Calculated properties

Task: estimate the r²SCAN result for ordered LaAuSn0.5Si0.5 (P3m1).
Answer: formation energy -0.90 eV/atom